DFT results

According to DFT (PBE), Ca3Zn6As3Bi2P (P31m, no. 157) has a unit cell volume (15 atoms) of 348.9 Å³ and a volume per atom of 23.26 Å³. According to vdW-DF-cx, Au2Nb (P6/mmm, no. 191) has a unit cell volume (Z = 1) of 50.76 Å³ and a volume per atom of 16.92 Å³.